| formula | symmetry | method | enthalpy of formation [eV/atom] |
|---|---|---|---|
| Au2SbSe3 | Pbcm | r²SCAN+rVV10 | -0.14 |
| Ba2Au3Zn5 | Ibam | r²SCAN | -0.46 |
| YZrIrO6 | Pc | r²SCAN | -2.59 |
| La4GeAsSe2 | P2/m | GGA-PBEsol | -1.65 |